DFT results

Sc₄Co₂RuSn (space group R3̄m) by r2SCAN → Sc–Ru nearest-neighbor distance 2.64 angstrom, Sc–Co nearest-neighbor distance 2.74 angstrom, Sc–Sn nearest-neighbor distance 2.93 angstrom
alluaudite Na₂MnFe₂(PO₄)₃ by r²SCAN+U → ΔHf -2.36 eV/atom